Computed values

At the r²SCAN level, Ru4PdGa5 (space group P4/mmm, #123) shows a number of electrons in occupied 4p states per Ga atom of 2.0 and a centroid of the occupied Ga 4p PDOS (EF = 0) of -4.13 eV.